Calculated properties

VMo3C3 (Pm-3m) by r2SCAN meta-GGA => net magnetic moment 0.00 μB per formula unit
cesium uranium selenide CsU2Se6 (Immm) by r2SCAN+rVV10 (remark: the magnetic order is undecided) => net magnetic moment 4.14 μB per formula unit